Calculations on NaGaMo2O8 (C2/c, no. 15) with HSE yield a computed energy gap of 5.2 eV.
With r²SCAN, we obtain for Sc2ZrNi4Ge4 (Immm) a rigidity modulus of 90.2 GPa, a Young modulus of 225 GPa, a ν of 0.25, a ρ of 7.16 g/cc, a bulk modulus (K) of 148 GPa and a universal anisotropy of 0.05.
With r2SCAN+U, we obtain for InCr2F6 (C2, no. 5) (T/K = 300) a cubic anharmonicity of the forces at classical thermal amplitudes as a percentage of the harmonic term of 21, a percent of heat-carrying phonon scattering due to four-phonon processes of 27 and a percentage contribution of tunneling to thermal conductivity of 35.
With r2SCAN+U, we obtain for K3LiMn2Cl9 (P-3m1, no. 164) an average Bader volume of K of 22.2 Å^3, an average Bader volume of Li of 3.6 Å^3, an average Bader volume of Mn of 10.1 Å^3 and an average Bader volume of Cl of 30.3 Å^3.
With r2SCAN+D3(BJ), we obtain for ordered In0.1Ga0.1Al0.8P0.8Sb0.2 (C2, no. 5) an effective mass of electrons of 0.39 m_0.
Calculations on CuMgO2 (I4_1/amd, no. 141) (T/K = 600) with r²SCAN yield a phonon thermal conductivity in the a direction inside one 100 nm grain of 7.7 W/mK, a b-axis κ_ph within one 100 nm crystallite of 7.7 W/mK and a lattice thermal conductivity along the c axis within a single 100 nm grain of 2.9 W/mK.
With r2SCAN+rVV10 shifted to the HSE06 gap, we obtain for C12H17N3O2 (P-1) an index of refraction at 589 nm along a principal axis tilted 62° from a of 1.50, a refractive index at 589 nm at 30° to the c axis of 1.78 and a refractive index at 589 nm for light polarized at 18° to b of 2.12.
With r²SCAN, we obtain for ZrNiRhAu (Pmmm, no. 47) a zirconium 4d occupation number per atom of 3.0, an occupied Zr 4d band center relative to the Fermi level of -3.86 eV, a nickel 3d occupation number per atom of 8.9, an occupied Ni 3d band center relative to the Fermi level of -2.20 eV, a rhodium 4d occupation number per atom of 8.4 and an occupied Rh 4d band center relative to the Fermi level of -3.32 eV.
Calculations on H_i–Y_Hf in ordered Hf0.5Zr0.5O2 (Pc, no. 7) (long-range-ordered alloy) with HSE yield an association energy (positive if bound) for Y_Hf^0 + H_i^+ → (Y_Hf-H_i)^+ of 0.07 eV, an association energy (positive if bound) for Y_Hf^- + H_i^+ → (Y_Hf-H_i)^0 of 0.24 eV and an association energy (positive if bound) for Y_Hf^- + H_i^- → (Y_Hf-H_i)^2- of 0.22 eV.
Calculations on Y2In3 (Cmce) with r²SCAN yield an ε_2 at 3 eV excluding the intraband (Drude) term of 12 and an ε_2 at 5 eV excluding the intraband (Drude) term of 8.3.
With GGA-PBEsol, we obtain for TiNbCoSi2 (I-4m2) a magnetic moment per atom of 0.3 μ_B/atom.
Calculations on hole transport in ordered PtSe0.25S0.75 (P-4m2, no. 115) with r2SCAN with spin–orbit coupling (remark: The undoped crystal's own electrons and holes change the coefficient by 10 μV/K or more up to 10¹⁸ per cm³ at 600 K and up to 10¹⁹ at 900 K, and the second set's often at heavier doping and lower temperature too. Those values hang on the gap, and on giving electrons and holes the same relaxation time. r2SCAN usually makes a gap too narrow. HSE06 gives these bands a gap of 1.44 eV) yield a thermopower at 300 K for a doping level of 1e+18 cm⁻³ of 492 μV/K, a thermopower at 300 K for a doping level of 1e+19 cm⁻³ of 300 μV/K, a thermopower at 300 K for a doping level of 1e+20 cm⁻³ of 160 μV/K and a thermopower at 300 K for a doping level of 1e+21 cm⁻³ of 88 μV/K.